formula & space group & system & functional & remark & result \\
\hline
AlGeTi & No. 189 & - & DFT-PBEsol & - & bulk modulus 121 GPa \\
tetragonal Ag₅CsTe₃ & P4₂/mnm & Nd atom occupying an Ag lattice site, site 4g at 0.18 0.82 0 & r²SCAN+rVV10 with HSE06 band edges & further charges may be stable; 4f levels left out & transition level above valence band (+2/+1) 0.48 eV; transition level below conduction band (+2/+1) 0.05 eV; transition level above valence band (+1/0) 0.51 eV; transition level below conduction band (+1/0) 0.01 eV \\